First-principles data

formula, symmetry, theory, shear modulus [GPa], Young's modulus [GPa]
V6CoSi, Pm-3, r²SCAN, 102, 263